wolframite-type ScTaO4, face: (1 2 -1) by DFT (r2SCAN) → share of the equilibrium shape on {12−1} 10 %
FeN2F2 in C2/m by r2SCAN+rVV10 (remark: without LO-TO splitting) → top optical phonon 2378 cm-1
gahnite (ZnAl2O4), neutral vacancy on the aluminum sublattice by r2SCAN with the RPA's correction → energy of a vacancy of Al with the RPA's correction 13.97 eV
ZnCrF6 in R-3 by r2SCAN+U → mean spins with what they induce (Cr) 2 μB
Hf2Nb2CN in P3m1, on the lattice of Ti2Nb2CN by DFT-PBEsol → density of states within about 0.2 eV of the Fermi level 0.556 states/eV per atom
chalcopyrite CdSiAs2 in I-42d by hybrid DFT (HSE06) → mean electron mass 0.08 m_e
Gd3SbO3 in C2/m by DFT (r2SCAN) → bulk modulus 101 GPa
YBiTe in P4/nmm by r2SCAN+rVV10 → wavelength (dip in reflectance) 610 nm, reflectance (dip in reflectance) 32 %
ScRu6Ga5 in Immm by DFT (r2SCAN) → site moments (Sc) -0.03 μB
cubic InP in F-43m, indium-site zirconium by hybrid DFT (HSE06) (remark: further charges may be stable) → transition level below conduction band (+1/0) 0.00 eV
In2GeTe in I-42d, +0.8% biaxial strain in the (001) plane by DFT-PBEsol → lowest optical phonon at the zone centre (negative if imaginary) 37.83 cm⁻¹
CaCu2O3 in Cmmm, Ca and Cu on each other's sites, charge: 0 by DFT (r2SCAN) (remark: ends as another defect, in which an exchanged atom lies far from the site that it was given) → energy to exchange two nearby atoms 2.12 eV